According to r2SCAN, Ba2GaSe in Cmcm has a unit cell volume of 594.7 Å³ and a number of atoms in the cell of 16.
According to HSE06, hexagonal Ga2S3 in P61 has a unit cell volume of 665.2 Å³ and a number of formula units Z of 6.
At the r²SCAN+rVV10 level, BaAuTeF in Cmce shows a unit cell volume of 765.8 Å³ and a number of atoms in the cell of 32.
According to non-SCC DFTB (tight binding), monoclinic SiO<sub>2</sub> in C2/m, No. 12 has a unit cell volume (Z = 6) of 139.9 Å³.
According to PET-OMAD-S (machine-learned potential), Hf3SiO8 in Pmmm has a unit cell volume (Z = 1) of 119.3 Å³ and a volume per atom of 9.942 Å³.
At the PBEsol level, CuAl4GaO8 in R3m shows a unit cell volume (hexagonal axes) of 397.3 Å³ and a number of atoms in the cell of 42.
According to r2SCAN, monoclinic Na<sub>5</sub>AmNbP<sub>4</sub> in Cc, No. 9 has a unit cell volume of 1071 Å³ and a number of formula units Z of 4.
According to r²SCAN+U, SrV4O8 in C2/m has a unit cell volume of 354.1 Å³ and a number of formula units Z of 2.
According to r²SCAN+U, monoclinic NaTiCl<sub>2</sub>F<sub>2</sub> in C2/c, No. 15 has a unit cell volume (Z = 4) of 473.0 Å³.
According to HISS, tetragonal Zr<sub>3</sub>Pd<sub>4</sub>Bi<sub>2</sub>As<sub>2</sub> in I-42m, No. 121 has a unit cell volume (22 atoms) of 480.3 Å³ and a volume per atom of 21.83 Å³.
According to PET-MAD-S 1.6 (machine-learned potential), orthorhombic ZrSnGe<sub>2</sub>O<sub>8</sub> in Imm2, No. 44 has a unit cell volume (24 atoms) of 262.1 Å³.
According to PET-OMAD-S (machine-learned potential), GaAl3As4 in Amm2 has a unit cell volume of 365.9 Å³ and a number of formula units Z of 2.